tetragonal Sr2CrWO6 in #139 by r2SCAN+U → crystal density 6.92 g/cm³, energy relative to competing phases 18 meV atom⁻¹
a-Al0.4Sn0.4In0.2O1.7 by r2SCAN+rVV10 (remark: a learned potential made the glass) → volumetric mass density 5.50 g/cm³
monoclinic PdCuTe2Se2 in #10, 1/1 superlattice by r2SCAN → crystal density 7.368 g/cm³, mean nearest-neighbour distance 2.554 Å, a-axis lattice constant 5.011 Å, lattice constant b 3.846 Å, lattice parameter c 6.832 Å, angle between the a and c axes of the conventional cell 93.54 degrees
tetragonal Sc2AsSe in #141 by r2SCAN → crystal density 4.95 g/cm³, energy relative to competing phases 8 meV atom⁻¹, cohesive energy 5.12 eV per atom, total density of states (TDOS) at EF 0.41 per eV per atom
a-Sb0.55Te0.35Se0.1 by r2SCAN+rVV10 (remark: a learned potential made the glass) → mass per unit volume 5.904 g/cm³, Young's modulus (Y) 23.876 GPa, average coordination number Z 2.717, bond length (mean) 2.870 Å, energy of formation from the elements 0.008 eV per atom
a-Al0.54Hf0.36La0.1O1.68 by r2SCAN+rVV10 (remark: a learned potential made the glass) → mass per unit volume 6.176 g/cm³, Young's modulus (Y) 143.733 GPa, average number of nearest neighbors per cation 5.462, bond length (mean) 2.025 Å, energy of formation from the elements -3.484 eV per atom
trigonal Ca2Nb3W3O18 in #164 by r2SCAN → crystal density 5.71 g/cm³, energy relative to competing phases 191 meV atom⁻¹, cohesive energy 6.40 eV per atom, total density of states (TDOS) at EF 0.24 per eV per atom
triclinic AgCrVO4 in #2 by r2SCAN+U → crystal density 4.75 g/cm³, energy relative to competing phases 124 meV atom⁻¹, total density of states (TDOS) at EF 0.18 per eV per atom
Fe0.79Si0.1B0.11 metallic glass by r2SCAN (remark: a learned potential made the glass) → volumetric mass density 7.16 g/cm³
monoclinic ZrRu2O7 in #14 by r2SCAN+rVV10 → crystal density 6.17 g/cm³, energy relative to competing phases 43 meV atom⁻¹, cohesive energy 5.78 eV per atom
In4AsSb3 in Pc by r2SCAN → crystal density 5.574 g/cm³, mean nearest-neighbour distance 2.742 Å, a-axis lattice constant 7.891 Å, lattice constant b 9.133 Å, lattice parameter c 7.881 Å, angle between the a and c axes of the conventional cell 109.3 degrees
C15 LaOs2 in #227 by r2SCAN → crystal density 14.98 g/cm³, energy relative to competing phases 87 meV atom⁻¹, cohesive energy 6.75 eV per atom, total density of states (TDOS) at EF 1.07 per eV per atom
a-HfZrYOxNy (Hf:Zr:Y = 40:40:20, O:N = 81:19) by r2SCAN+rVV10 (remark: a learned potential made the glass) → mass per unit volume 7.196 g/cm³, Young's modulus (Y) 132.341 GPa, average number of nearest neighbors per cation 6.252, bond length (mean) 2.176 Å, energy of formation from the elements -3.313 eV per atom
trigonal Ti2SnS5Se in #156 by r2SCAN+D3(BJ) → crystal density 3.994 g/cm³, mean nearest-neighbour distance 2.481 Å, a-axis lattice constant 3.520 Å, lattice parameter c 17.58 Å, average of the 6 shortest interatomic distances from the Ti site 2.469 Å
triclinic ordered Mg0.5Hg0.5Ge0.5Si0.5As0.5P1.5 in #1 by r2SCAN → crystal density 4.61 g/cm³, energy relative to competing phases 39 meV atom⁻¹, cohesive energy 3.22 eV per atom
RbInTe2 in I4/mcm by r2SCAN → crystal density 5.06 g/cm³, energy relative to competing phases -65 meV atom⁻¹, cohesive energy 2.83 eV per atom